Calculated properties

Ca4LaY3Zn4 [#8] | DFT (PBEsol) (remark: doubtful: it relaxed to a cell whose proportions differ from the given one's by over 8%) | volume of the conventional unit cell (24 atoms) 658.0 Å³
YNiCu3 [#63] | DFT (r2SCAN) | volume of the conventional unit cell 296.0 Å³ | number of formula units Z 4 | volume per atom 14.80 Å³
gamma-TiCu [#129] | hybrid DFT (HSE06) | volume of the conventional unit cell (4 atoms) 56.99 Å³
Ge8Se7S [P-1] | r²SCAN+D4 | volume of the conventional unit cell 756.5 Å³ | number of formula units Z 2 | volume per atom 23.64 Å³
Ti5Ga3 [P63/mcm] | DFT (r2SCAN) | volume of the conventional unit cell (Z = 2) 263.2 Å³
Tl3LaCu2S4 [#12] | r²SCAN+rVV10 | volume of the conventional unit cell (Z = 2) 491.2 Å³
Lu2Mo4O15 [#14] | hybrid DFT (HSE06) | volume of the conventional unit cell (Z = 2) 662.3 Å³ | volume per atom 15.77 Å³
YBiO4 [#13] | DFT (PBEsol) | volume of the conventional unit cell (Z = 2) 156.0 Å³
CsNpGe2Br8 [R-3] | r²SCAN+rVV10 | volume of the conventional unit cell (hexagonal axes, Z = 3) 1270 Å³
Be6Al6C3Se5S4 [P2] | DFT (r2SCAN) | volume of the conventional unit cell 766.1 Å³ | number of atoms in the cell 48
In3GaPAs3 [#25] | WC | volume of the conventional unit cell 211.7 Å³ | number of atoms in the cell 8
Pt2GeSn [#59] | DFT (r2SCAN) | volume of the conventional unit cell (8 atoms) 149.3 Å³